compound  space group  case  method  remark  result
Mg6AuSn  P4/mmm  -  DFT-r2SCAN  -  absorption cross section per particle volume (C_abs/V) for a small sphere immersed in water, 400 to 700 nm 11 μm²/μm³; absorption cross section per particle volume (C_abs/V) for a small sphere immersed in water, 700 to 1350 nm 3.2 μm²/μm³
HgZnS2  I-42d  -  HSE06 with spin–orbit coupling  -  undoped conductivity σ along lattice vector a divided by scattering time τ at 900 K 0.00025 ×10¹⁸ per Ω m s; undoped electrical conductivity over relaxation time along the c axis at 900 K 0.00024 ×10¹⁸ per Ω m s
RbKBa2Br6  R3  -  r²SCAN+rVV10  -  nearest-neighbour Ba–Br distance 3.18 Å; nearest-neighbour K–Br distance 3.25 Å; nearest-neighbour Rb–Br distance 3.35 Å
P-3m1 SiTe2(0001) on F-43m ZnS(110), fit 4  -  -  r²SCAN+rVV10 with HSE06 band edges  this method failed a lab check: a barrier's change between two metals on one substrate  Φ_Bn 1.68 eV; Φ_Bp 1.72 eV
Rb4KNp3O12  I4/mmm  -  r²SCAN+U  -  average Bader charge of Rb 0.87 e; average Bader charge of K 0.86 e; average Bader charge of Np 2.86 e; average Bader charge of O -1.08 e
CsBO2  R-3c  electrons  HSE06 with spin–orbit coupling  -  largest ratio of power factor to scattering time at room temperature 3.0 ×10¹⁰ W/(m K² s); largest ratio of power factor to scattering time at 600 K 8.3 ×10¹⁰ W/(m K² s); largest ratio of power factor to scattering time at 900 K 15 ×10¹⁰ W/(m K² s)
Ti2Fe4Al3  P-3m1  -  DFT-r2SCAN  -  net magnetization 0.11 Bohr magnetons per atom
NiVO2  R-3m  -  DFT-HSE06  -  theoretical minimum vertical gap between the valence and conduction bands 2.37 eV; ρ 6.14 g cm⁻³; formation energy with respect to competing phases 153 meV/atom